Computed values

At the r2SCAN+rVV10 level, Tl2HgSiTe4 (I-42m) shows a volume per atom of 31 Å^3/atom.
According to GGA-PBE, BeLaSi (P-6m2) has a volume per atom of 20 Å^3/atom.
At the r²SCAN level, Zr4SiP (I422) shows a volume per atom of 19 Å^3/atom.
At the r²SCAN level, cubic Laves phase Al<sub>2</sub>La shows a volume per atom of 22 Å^3/atom.